Calculated properties

- strontium indate [Pnma, No. 62], +0.8% isotropic strain within the (001) plane: DFT (PBEsol) theoretical E_g (direct) 1.929 eV; vs expt.: unstrained SrIn2O4 (tunnel structure, Pnma): band gap = 3.6 eV
- Co3Mn2Si8 [P4/mmm, No. 123]: r2SCAN meta-GGA total magnetic moment per atom 0.00 μB/atom
- HZO [P21, No. 4]: r2SCAN meta-GGA rms vibrational amplitude of hafnium along a single axis at T = 298 K 0.053 Å, rms vibrational amplitude of zirconium along a single axis at T = 298 K 0.054 Å, rms vibrational amplitude of oxygen along a single axis at T = 298 K 0.069 Å
- TiV2CrC4 [R3m]: DFT (PBEsol) atomic volume 8.8 Å³/atom